First-principles data

formula	symmetry	functional	result
TiRhZn	P4mm, #99	r2SCAN+rVV10	unit cell volume (Z = 2) 86.10 Å³; volume per atom 14.35 Å³
Cs2CdSnCl6	Fm-3m	DFT-HSE06	volume of the conventional unit cell (Z = 4) 1290 Å³; volume per atom 32.25 Å³